Simulation summary

DFT (r2SCAN) predicts that cubic Ni$_{2}$FeS$_{4}$ (Fd$\bar{3}$m, no. 227) has an imaginary part of the interband dielectric function at 3 eV of 8.1 and an imaginary part of the interband dielectric function at 5 eV of 2.9. DFT (r2SCAN) predicts that monoclinic YScAu$_{4}$ (C2/m, no. 12) has a bulk modulus K of 117 GPa. r²SCAN+rVV10 gives orthorhombic InSn$_{4}$Se$_{5}$ (Immm, no. 71) a (ρλ)_max (worst transport axis) of 59.0 ×10⁻¹⁶ Ω m². DFT (r2SCAN) predicts that hexagonal Ti$_{4}$C$_{2}$SbS (P$\bar{6}$m2, no. 187) has an E$_{f}$ of -1.09 eV per atom. DFT (r2SCAN) predicts that orthorhombic Gd$_{3}$B$_{2}$N$_{4}$ (Immm, no. 71) has a magnetic moment per atom of 0.00 Bohr magnetons per atom. r²SCAN + SOC predicts that tetragonal Cr$_{6}$MnFe (P4/mmm, no. 123) has a local orbital moment on Fe for spin quantisation along the c axis of 0.031 Bohr magnetons and a m$_{L}$(Fe) with spins along the a direction of 0.032 Bohr magnetons. r²SCAN with HSE06 band edges predicts that the point defect O$_\text{i}$ in monoclinic LaY$_{7}$O$_{12}$ (C2/c, no. 15) has a zero-phonon line (ZPL) for electron capture at q = 0 of 3.56 eV. r²SCAN+rVV10 predicts that fcc copper(110) covered by tetragonal Hf$_{3}$Ge$_{2}$(110), coincidence cell 3 has an interface separation energy of 3.70 J m⁻², a shortest distance across the interface of 2.40 Å and a work function of the film minus that of the substrate of -0.142 eV. r²SCAN+rVV10 with HSE06 band edges gives the point defect C$_\text{As}$ in orthorhombic Ca$_{3}$In$_{2}$As$_{4}$ (Pnnm, no. 58) (site 4g at 0.26 0.57 0) a (-/0) charge transition level above the VBM of 0.01 eV and a (-/0) charge transition level below the CBM of 0.86 eV. DFT (r2SCAN) predicts that Pd2AlPb (P21/c) has an E$_{f}$ of -0.52 eV per atom. r²SCAN+rVV10 shifted to the HSE06 gap predicts that orthorhombic BaLaAgS$_{3}$ (Pnma, no. 62) has a RI (long-wavelength limit) of 2.49, an ion-clamped dielectric constant of 6.20, an index of refraction n for 589 nm light of 2.67, a long-wavelength Δn of 0.025, a 589 nm birefringence of 0.013 and a direct absorption onset at α = 1 μm⁻¹ of 2.58 eV. r²SCAN+rVV10 gives cubic sodium chloride (110) covered by tetragonal tantalum tetratelluride (110), coincidence cell 2 a shortest distance across the interface of 3.36 Å and an interface dipole (ID) of -0.0955 eV.